Computed values

* monoclinic Cs₃LiCe₂Se₆ (C2/m, monoclinic): r2SCAN+rVV10 electrons per atom (filled shells, Cs 5p) 6.0, band centre from the valence band top (filled shells, Cs 5p) -7.95 eV, electrons per atom (filled shells, Ce 5d) 2.1, electrons per atom (filled shells, Ce 4f) 1.0, band centre from the valence band top (filled shells, Ce 4f) -0.38 eV, electrons per atom (filled shells, Se 4p) 4.8
* trigonal TlAgZrCl<sub>6</sub> (P-31c): r2SCAN+rVV10 electrons per atom (filled shells, Cl 3p) 5.4, band centre from the valence band top (filled shells, Cl 3p) -2.76 eV